Simulation summary

C13H18N2O4S [P-1]; r2SCAN+rVV10; volume 8.8 Å³/atom
Ti4ZnSn [C2/m]; r2SCAN; DOS(E_F) 0.49 per eV per atom
SrCaFeNbO₆ [#216]; r2SCAN+U shifted to the HSE06 gap; energy at which direct absorption first reaches 10 per micrometre 4.47 eV; direct absorption coefficient at 589 nm 0.00 per μm; ideal PCE at 0.5 μm absorber thickness (direct transitions only) 0.8 %
NaErO2 [C2/c], Mg on Er's site, site 4e at 0 0.31 0.25; r2SCAN with HSE06 band edges (remark: further charges may be stable); ZPL position for electron capture by a center of charge 0 4.69 eV; Franck–Condon relaxation energy on electron trapping by the 0 charge state 1.28 eV; average phonon energy for electron capture in charge state 0 46 meV; lower limit on the Huang–Rhys factor for electron capture by a center of charge 0 28.1; classical ΔE_b for nonradiative electron capture at charge 0 2.28 eV; emission peak energy for radiative electron capture in charge state 0 3.41 eV
TmIrSn [P-62m]; r2SCAN; EPC constant λ 0.61; proportion of the total e-ph coupling strength λ carried by the three lowest-lying branches 37 %; superconducting transition temperature neglecting 4f magnetic moments 1.5 K; anisotropic superconducting T_c neglecting 4f magnetic moments 2.7 K; critical temperature T_c from McMillan's formula with 4f magnetism ignored 1.8 K; superconducting T_c^AD with 4f magnetism ignored 1.8 K
GaAlSTeSe [#1], (100) biaxial strain, ε = -0.5%; r2SCAN; theoretical electronic band gap 2.36 eV
TaW₂Ti₂ [#139]; EAM (force field); volume 17.0 Å³/atom
ordered CuGa₀.₇₅Al₀.₂₅Se₂ [#1], neutral aluminum-on-copper antisite defect (Al_Cu) (site 4 of 4), vs. pure elements, 32 atoms/cell; PBEsol (remark: doubtful); formation energy E_f 1.45 eV